When Mo6MnFeAl4C4 in #8 is calculated with PET-OMat-S (machine-learned potential), the cell volume V (Z = 2) is 407.5 Å³.
We ran PET-MAD-S 1.6 (machine-learned potential) on rock salt GeSe in #225 and found that its cell volume (Z = 4) is 179.2 Å³.
When ClF in #14 is calculated with rVV10, the volume of the unit cell (8 atoms) is 144.3 Å³.
When smithsonite (ZnCO3) in R-3c is calculated with r2SCANh, the volume of the conventional unit cell (hexagonal axes, 30 atoms) is 278.4 Å³.
When Fe2P-type CoNiP is calculated with GGA-PBE, the unit-cell volume (Z = 3) is 97.47 Å³.
When Zr2Se3 in C2/m is calculated with r2SCAN+rVV10, the unit cell volume (20 atoms) is 457.6 Å³.
We ran vdW-DF on Ta2ZrCN2 in #8 and found that its cell volume V is 306.4 Å³ and its number of formula units Z is 4.
When Ba2SrPbPt2O6 in #8 is calculated with GGA-PBEsol, the volume of the unit cell is 389.2 Å³ and the number of formula units Z is 2.
We ran PBE+D3(BJ) on SnSi4C5 in P3m1 and found that its conventional cell volume (10 atoms) is 113.9 Å³ and its volume per atom is 11.39 Å³.
When Ti5Sn3As in #193 is calculated with r²SCAN, the unit cell volume (18 atoms) is 327.1 Å³.
We ran MS0 on TiIrRhGa in F-43m and found that its volume of the conventional unit cell (Z = 4) is 225.8 Å³.
When Sc4Pd2AuGa in R-3m is calculated with PET-OMat-S (machine-learned potential), the unit cell volume (hexagonal axes, 24 atoms) is 453.5 Å³ and the volume per atom is 18.90 Å³.
When MgPdMnO4 in Imma is calculated with PBE+U, the conventional cell volume (Z = 4) is 325.6 Å³.
When Co3Al2 in #166 is calculated with GGA-PBEsol, the unit cell volume (hexagonal axes, 30 atoms) is 370.0 Å³ and the volume per atom is 12.33 Å³.
We ran r2SCAN+rVV10 on CdSnSSe in #187 and found that its volume of the unit cell (Z = 2) is 189.6 Å³ and its volume per atom is 23.70 Å³.
When Al2Ga2NAs3 in #156 is calculated with GFN1-xTB (tight binding), the cell volume is 161.0 Å³, the number of formula units Z is 1 and the volume per atom is 20.12 Å³.
We ran HSE12 on Tl2AlH5 in P4/mmm and found that its conventional cell volume (Z = 1) is 126.0 Å³.
When NiCu in #221 is calculated with r2SCAN-L, the volume of the unit cell is 22.35 Å³ and the number of formula units Z is 1.
We ran r²SCAN on Ca2Pd2Zn in #71 and found that its unit cell volume is 212.1 Å³, its number of formula units Z is 2 and its volume per atom is 21.21 Å³.
When CaZr2Ge2O6(BO3)2 in #148 is calculated with r²SCAN, the volume of the unit cell (hexagonal axes) is 622.4 Å³, the number of atoms in the cell is 57 and the volume per atom is 10.92 Å³.
We ran r²SCAN on Fe3Pt4 in #139 and found that its cell volume (14 atoms) is 197.5 Å³.
When CsNiP3O9 in #146 is calculated with GGA-PBE, the volume of the unit cell (hexagonal axes, Z = 3) is 693.8 Å³.
We ran HSE on AcZnAsO in #129 and found that its cell volume V (8 atoms) is 163.6 Å³ and its volume per atom is 20.45 Å³.
We ran GAM on LiCdAlTe3 in #8 and found that its unit-cell volume (12 atoms) is 409.8 Å³.
When Ba2ZrSnO6 in #123 is calculated with r²SCAN, the cell volume V (Z = 1) is 144.9 Å³ and the volume per atom is 14.49 Å³.
When Sc3GaPb in #221 is calculated with PET-OMAD-S (machine-learned potential), the volume of the conventional unit cell (Z = 1) is 124.9 Å³.
When ZrNi2In in P63/mmc is calculated with HSE, the unit cell volume is 126.9 Å³ and the number of formula units Z is 2.
We ran r²SCAN on SrCdAlF7 in #62 and found that its unit cell volume is 537.2 Å³ and its number of atoms in the cell is 40.
When MgSnF6 in #148 is calculated with HSE, the cell volume (hexagonal axes, Z = 3) is 351.3 Å³.
We ran rMS-RPBEl on La2CoNiCu2Si4 in #99 and found that its volume of the conventional unit cell is 164.0 Å³ and its number of atoms in the cell is 10.
We ran HSE on AlGeO3 in #162 and found that its cell volume V is 116.4 Å³ and its number of formula units Z is 2.
When CuMgO2 in #12 is calculated with r2SCAN+rVV10, the unit-cell volume (Z = 2) is 77.20 Å³.